First-principles data

formula & system & functional & Seebeck coefficient at 300 K and a carrier concentration of 1e+18 cm⁻³ [μV/K] & Seebeck coefficient at 300 K and a carrier concentration of 1e+19 cm⁻³ [μV/K] & Seebeck coefficient at 300 K and a carrier concentration of 1e+20 cm⁻³ [μV/K] & Seebeck coefficient at 300 K and a carrier concentration of 1e+21 cm⁻³ [μV/K] \\
\hline
beta-barium hexafluorozirconate & holes & r2SCAN + spin-orbit coupling & 703 & 505 & 312 & 146 \\